compound	space group	theory	result
KMnO2	Cmcm	r²SCAN+U+rVV10	cell volume 204.3 Å³; number of atoms in the cell 16; volume per atom 12.77 Å³
tetragonal Ni4CoY2Si3	P-4m2	SOGGA	cell volume (Z = 1) 142.6 Å³
rhombohedral AlGaIn2N4	R3m	PBEsol+D3	cell volume (hexagonal axes) 315.5 Å³; number of formula units Z 3; volume per atom 13.14 Å³
tetragonal AuSrTeF	P4/nmm	r2SCAN	cell volume (Z = 2) 178.9 Å³